Compound & Symmetry & Method & Sizes of spin moments (with spin-orbit coupling, Pt) [μB] \\
\hline
monoclinic Pt$_2$O$_2$F$_3$ & C2/c & r2SCAN & 0.23 \\